Computed values

r2SCAN with HSE06 band edges predicts that a carbon substitutional on oxygen in ZnSe2O5 in Pbcn, No. 60 (4c site (0, 0.43, 0.25), in equilibrium with the host's decomposition products) (remark: further charges may be stable) has a formation energy ΔEf with the Fermi level at the center of the bandgap of 6.22 eV.

r2SCAN with HSE06 band edges predicts that a tin-on-tantalum antisite defect in thoreaulite (Ta2SnO6) (in the growth limit that most favours this defect) (remark: further charges may be stable) has a formation energy ΔEf with the Fermi level at the center of the bandgap of 0.38 eV.

r2SCAN+rVV10 with HSE06 band edges gives a nitrogen substitutional on selenium in InBiBa2Se5 in Cmc21, No. 36 (Wyck. 4a, frac. coords. 0 0.04 0.63, most defect-favoring growth limit) (remark: further charges may be stable) a formation energy ΔEf with the Fermi level at the center of the bandgap of 3.26 eV.

r2SCAN with HSE06 band edges predicts that a platinum interstitial in cubic Y2O3 in Ia-3, No. 206 (in the growth limit that most favours this defect) (remark: further charges may be stable) has a formation energy ΔEf with the Fermi level at the center of the bandgap of 4.11 eV.